DFT results

amorphous 42.1ZrO₂–40.9HfO₂–17Al₂O₃ (mol%) by r²SCAN+rVV10 (remark: a learned potential made the glass) → electronic dielectric constant 4.15, static dielectric constant 20.0
amorphous 63HfO₂–37SiO₂ (mol%) by r²SCAN+rVV10 (remark: a learned potential made the glass) → electronic dielectric constant 3.52, static dielectric constant 13.0
amorphous 94.2HfO₂–5.8Ta₂O₅ (mol%) by r²SCAN+rVV10 (remark: a learned potential made the glass) → electronic dielectric constant 4.45, static dielectric constant 20.1
amorphous 53Al₂O₃–17.9Y₂O₃–29.1HfO₂ (mol%) by r²SCAN+rVV10 (remark: a learned potential made the glass) → electronic dielectric constant 3.39, static dielectric constant 12.8
amorphous 31.2Nb₂O₅–61.1HfO₂–7.6Ta₂O₅ (mol%) by r²SCAN+rVV10 (remark: a learned potential made the glass) → electronic dielectric constant 4.55, static dielectric constant 20.8
amorphous 60HfO₂–28ZrO₂–12TiO₂ (mol%) by r²SCAN+rVV10 (remark: a learned potential made the glass) → electronic dielectric constant 4.67, static dielectric constant 21.7
amorphous 49.1Ta₂O₅–32.7Nb₂O₅–18.2SiO₂ (mol%) by r²SCAN+rVV10 (remark: a learned potential made the glass) → electronic dielectric constant 4.12, static dielectric constant 18.7
amorphous La42Ta31Ge27 oxide by r²SCAN+rVV10 (remark: a learned potential made the glass) → electronic dielectric constant 3.84, static dielectric constant 16.6
amorphous 45Al₂O₃–21.7B₂O₃–33.3SiO₂ (mol%) by r²SCAN+rVV10 (remark: a learned potential made the glass) → electronic dielectric constant 2.47, static dielectric constant 6.11
a-Al₀.₇Hf₀.₁₈Si₀.₁₂O₀.₆₆N₀.₆₆ by r²SCAN+rVV10 (remark: a learned potential made the glass) → electronic dielectric constant 4.04, static dielectric constant 12.7
amorphous Ge47In19Se34 by r²SCAN+rVV10 (remark: a learned potential made the glass) → electronic dielectric constant 20.8, static dielectric constant 33.8
amorphous 30.5Ga₂O₃–25.8Ta₂O₅–43.8HfO₂ (mol%) by r²SCAN+rVV10 (remark: a learned potential made the glass) → electronic dielectric constant 3.98, static dielectric constant 16.3
a-Si₀.₆₆Ca₀.₃₄O₀.₅₂₆N₀.₇₅₆ by r²SCAN+rVV10 (remark: a learned potential made the glass) → electronic dielectric constant 3.47, static dielectric constant 10.3
amorphous 75TiO₂–25Ta₂O₅ (mol%) by r²SCAN+rVV10 (remark: a learned potential made the glass) → electronic dielectric constant 4.92, static dielectric constant 25.6
a-Al₀.₇₁La₀.₁₅Ba₀.₁₄O₀.₈₃₈N₀.₃₉₄ by r²SCAN+rVV10 (remark: a learned potential made the glass) → electronic dielectric constant 3.63, static dielectric constant 12.6
amorphous 60.1SiO₂–16.8La₂O₃–13.3Nb₂O₅–9.8Bi₂O₃ (mol%) by r²SCAN+rVV10 (remark: a learned potential made the glass) → electronic dielectric constant 3.50, static dielectric constant 15.1